DFT results

[hybrid DFT (HSE06)] GeInTe3 [P-31m]: E_f = -0.27 eV per atom
[DFT (r2SCAN)] Sr2CeTa2N6 (strontium cerium tantalum nitride) [I4/mmm]: 11 component of the elastic stiffness tensor in Voigt notation = 270 GPa, 12 component of the elastic stiffness tensor in Voigt notation = 138 GPa, 13 component of the elastic stiffness tensor in Voigt notation = 94.6 GPa, 33 component of the elastic stiffness tensor in Voigt notation = 218 GPa, 44 component of the elastic stiffness tensor in Voigt notation = 65.5 GPa, 66 component of the elastic stiffness tensor in Voigt notation = 140 GPa
[DD-RSH-CAM] YSc3Se6 (yttrium scandium selenide) [P21/m], zirconium substitutional on scandium (Zr_Sc), Wyckoff 2e, x = 0.71, y = 0.25, z = 0.98: donor level (1+/0) above E_v = 1.29 eV, donor ionization energy (1+/0) = 0.03 eV
[DFT (r2SCAN)] Na3NbO4 (sodium niobium oxide) [I-43m]: bulk elastic modulus = 72 GPa
[r2SCAN+rVV10 with HSE06 band edges] MgZnSe2 [P3m1], Zn on Mg's site, in the growth that favours it most: formation energy E_f of the defect with charge 0 for a Fermi level at the top of the valence band = -0.05 eV
[DFT (r2SCAN)] AgPSe [Pnma]: atomic volume = 22.8 Å3/atom
[hybrid DFT (HSE06)] zircon (O4SiZr), lanthanum substitutional on zirconium (La_Zr): donor level (1+/0) above E_v = 0.15 eV, donor ionization energy (1+/0) = 6.31 eV, acceptor ionization energy (0/1−) = 0.48 eV, acceptor level (0/1−) below E_c = 5.97 eV
[DD-r2SCANH] RbCdInCl6 (rubidium cadmium indium chloride) [P312]: theoretical direct band gap = 7.009 eV
[r2SCAN+U] KNiO2 (potassium nickel oxide) [C2/m]: magnetic moment = 0.00 Bohr magnetons per atom
[r2SCAN+rVV10 with HSE06 band edges] pyrochlore La2Zr2O7(110) covered by cubic AlAs(110): ΔE_v (film relative to the substrate) = 2.89 eV, ΔE_c (film relative to the substrate) = -0.68 eV
[r2SCAN+D3(BJ)] AlSe (aluminum selenide) [R-3m]: lowest q = 0 optical phonon frequency ν_opt (minus sign if imaginary) = 67.01 cm^-1, isotropic average of the lattice thermal conductivity tensor at 300 K = 17.34 W/m-K, in-plane (⊥ c) lattice thermal conductivity at 300 K = 24.99 W/m-K, lattice thermal conductivity parallel to c (300 K) = 2.028 W/m-K, Tr(κ_L)/3 at 300 K with zero isotopic mass variance = 18.89 W/m-K
[r2SCAN+rVV10] PrBr3 (praseodymium bromide) [P63/m]: average phonon frequency of the Pr atoms = 107 cm^-1, average phonon frequency of the Br atoms = 115 cm^-1
[PET-OMat-S (machine-learned potential)] YInN2 (yttrium indium nitride) [P3m1]: lowest q = 0 optical phonon frequency ν_opt (minus sign if imaginary) = 101.0 cm^-1
[r2SCAN+rVV10] Cs2Cd2Te3 (cesium cadmium telluride) [P212121]: ρ_calc = 5.04 g/cm³, cohesive energy (E_coh) = 2.56 eV per atom
[r2SCAN with HSE06 band edges] N5Si3Y [P212121], hydrogen in an interstitial position (H_i), at the defect's most favorable μ limit: formation energy E_f of the defect with charge +1 for a Fermi level at the top of the valence band = -1.54 eV, formation energy E_f of the defect with charge -1 for a Fermi level at the top of the valence band = 4.82 eV
[r2SCAN and HSE06] BrEu2H3 [P-3m1]: largest ω_LO among the polar modes = 1101 cm^-1
[r2SCAN+rVV10] In(NO3)3·5H2O [C2/c]: mean net atomic charge of In from Bader analysis = 2.12 e, mean net atomic charge of N from Bader analysis = 0.91 e, mean net atomic charge of H from Bader analysis = 0.66 e, mean net atomic charge of O from Bader analysis = -0.82 e
[r2SCAN+rVV10] Bi4(P2Se6)3 [P-1]: hole eff. mass (21° from [11−1]) = 3.8 m_0, hole eff. mass (19° from [011]) = 5.3 m_0, hole eff. mass (36° from [1−11]) = 6.5 m_0
[HSE06 + spin-orbit coupling] junction between Al0.75Ga0.25As0.6875Sb0.3125 and InGaAs (43.75% In) on GaAs(001): ΔE_c (second layer relative to the first layer) = -0.541 eV, ΔE_v (first layer relative to the second layer) = -0.014 eV, theoretical E_g(first layer) = 1.339 eV, theoretical E_g(second layer) = 0.784 eV
[DFT (r2SCAN)] β1-AlCu3 [Fm-3m], isolated V solute atom (remark: it replaces Cu): dissolution enthalpy under solute-saturated conditions = 0.66 eV, misfit volume ΔV = 4.4 Å³ per solute atom, μ_solute = 1.7 Bohr magnetons
[r2SCAN+U] Ba2ScMoO6 (barium scandium molybdenum oxide) [I4/mmm]: atomic volume = 13.8 Å3/atom
[DFT-PBEsol] ordered ZrTa0.5Nb0.5Ge [Immm], +2.4% biaxial strain parallel to (001), zero out-of-plane strain: elastic strain energy = 23.18 meV per atom, avg. in-plane stress (+ = tension) = 8.110 GPa
[DFT (r2SCAN)] Y2Cr4Al3C3 (yttrium chromium aluminum carbide) [C2/c] (remark: metallic, and in good metals electrons carry most of the heat): B/G = 1.21, longitudinal acoustic velocity = 7.24 km/s, transverse sound velocity = 4.54 km/s, mean sound velocity v_m = 5.00 km/s, Θ_D = 620 K, minimum lattice contribution to the thermal conductivity = 1.6 W/m-K
[DFT (r2SCAN)] ordered Sc3PSe0.5S1.5 [C2/m] (remark: metallic, and in good metals electrons carry most of the heat): B/G = 1.53, longitudinal acoustic velocity = 6.97 km/s, transverse sound velocity = 4.12 km/s, mean sound velocity v_m = 4.57 km/s, Θ_D = 513 K, minimum lattice contribution to the thermal conductivity = 1.2 W/m-K